First-principles data

## Ti3Fe4Si4 in Immm
r2SCAN results
field gradient Vzz (Fe): -3.67 ×10²¹ V/m²
field gradient's asymmetry (Fe): 0.46

## MgCr4Se8 in F-43m
r2SCAN results
mean Bader charge (Mg): 1.64 e
mean Bader charge (Cr): 1.25 e
mean Bader charge (Se): -0.83 e

## Sc3Au4Ga2 in C2/m
r2SCAN results
mean Bader basin volume (Sc): 11.2 Å³
mean Bader basin volume (Au): 24.9 Å³
mean Bader basin volume (Ga): 16.1 Å³

## Rb2MnMoN4 in C2
r2SCAN results
electrons per atom (filled shells, Rb 4p): 6.0
band centre from the Fermi level (filled shells, Rb 4p): -12.13 eV
electrons per atom (filled shells, Mn 3d): 5.1
band centre from the Fermi level (filled shells, Mn 3d): -3.89 eV
electrons per atom (filled shells, Mo 4d): 4.0
band centre from the Fermi level (filled shells, Mo 4d): -4.79 eV

## α-alumina, (Cuᵢ + C_O) complex
HSE06 results
remark: C_O–Cu_i(+8) may not be converged; C_O–Cu_i(+7) may not be converged; the host may rearrange around C_O–Cu_i(+7); a level of C_O–Cu_i may be missing
transition level above valence band (+8/+7): 0.20 eV
transition level below conduction band (+8/+7): 7.91 eV

## tetragonal HfO₂ (100) on top of cubic K₂Pt (111)
r²SCAN+rVV10 with HSE06 band edges results
valence offset (film less substrate): -2.21 eV
conduction offset (film less substrate): 2.27 eV

## Y2HgI6 in P-31m
r²SCAN+rVV10 results
field gradient Vzz (Y): -0.54 ×10²¹ V/m²
field gradient's asymmetry (Y): 0.00
field gradient Vzz (I): -16.2 ×10²¹ V/m²
field gradient's asymmetry (I): 0.03
quadrupole coupling size (I): 270 MHz
highest NQR line (I): 81.0 MHz

## BiF₂Cl, (001)-oriented film, film thickness ~14 Å, plane indexed on the ordered lattice
HSE06 results
electron affinity: 4.25 eV